Q: What does HSE06+D3(BJ) give for trigonal HfZrTiS6 (P312) (in the unit cell of HfZrTiSe6)?
A: The lowest optical phonon at the zone centre (negative if imaginary) is 56.90 cm⁻¹.

Task: estimate the DFT-PBEsol result for TaWTi2C4 (P3m1).
Answer: lowest optical phonon at the zone centre (negative if imaginary) 51.80 cm⁻¹

Task: estimate the DFT (LDA) result for trigonal GeSi2C2Sn (P3m1).
Answer: lowest optical phonon at the zone centre (negative if imaginary) 98.25 cm⁻¹

Task: estimate the PET-OMAD-S+D3(BJ) (machine-learned potential) result for Sc4SeSTe4 (Pm).
Answer: lowest optical phonon at the zone centre (negative if imaginary) 64.95 cm⁻¹

Q: What does DFT-r2SCAN give for double perovskite MgLa2GeO6 (under uniaxial strain of +3% in the [11-20] direction, other dimensions fixed)?
A: The lowest optical phonon at the zone centre (negative if imaginary) is 54.19 cm⁻¹, the mean electronic relative permittivity is 4.377 and the long-wavelength refractive index (mean over directions) is 2.092.

Q: What does SevenNet-0 (machine-learned potential) give for orthorhombic PtPdAg4 (Pmmm)?
A: The lowest optical phonon at the zone centre (negative if imaginary) is 30.65 cm⁻¹.

Task: estimate the DFT-r2SCAN result for tetragonal CuAuSn (I4/mmm).
Answer: lowest optical phonon at the zone centre (negative if imaginary) 33.40 cm⁻¹

In experiments on SiO2 (P3221), the electronic permittivity is 2.4 (α-quartz), the refractive index is 1.544 (quartz, optical frequencies) and the size of the birefringence is 0.009 (quartz, amethyst quartz).
Task: estimate the r2SCAN+D3(BJ)-ATM result for alpha-quartz SiO2 (P3_221).
Answer: lowest optical phonon at the zone centre (negative if imaginary) 133.4 cm⁻¹, mean electronic relative permittivity 2.405, long-wavelength refractive index (mean over directions) 1.551 and birefringence (extraordinary less ordinary index) 0.009

Task: estimate the DFT-HSE06 result for B19 TiPt (Pmma) ((001)-plane biaxial strain: +2%).
Answer: lowest optical phonon at the zone centre (negative if imaginary) 70.23 cm⁻¹

Task: estimate the HISS result for IrAl5 (Pmmm) (+1.6% biaxial strain in the (010) plane).
Answer: lowest optical phonon at the zone centre (negative if imaginary) 112.6 cm⁻¹

Q: What does DFT-PBEsol give for trigonal PtCu3Ag2 (P-3m1)?
A: The lowest optical phonon at the zone centre (negative if imaginary) is 44.15 cm⁻¹.

Task: estimate the DFT-r2SCAN result for orthorhombic NiInSn (Ima2).
Answer: lowest optical phonon at the zone centre (negative if imaginary) 90.07 cm⁻¹

Task: estimate the DFT-PBEsol result for hexagonal KBeP (P-6m2).
Answer: lowest optical phonon at the zone centre (negative if imaginary) 130.8 cm⁻¹

Task: estimate the MACE-MPA-0 (machine-learned potential) result for LuSc2N (R-3m).
Answer: lowest optical phonon at the zone centre (negative if imaginary) 56.62 cm⁻¹

Task: estimate the DFT-HSE06 result for triclinic SiGeN2O (P1).
Answer: lowest optical phonon at the zone centre (negative if imaginary) 152.2 cm⁻¹

Task: estimate the DFT-PBEsol result for orthorhombic BiNbO4 (Cmc2_1) (uniaxial [010] strain of +2.25%).
Answer: lowest optical phonon at the zone centre (negative if imaginary) -68.44 cm⁻¹, mean electronic relative permittivity 6.520 and long-wavelength refractive index (mean over directions) 2.554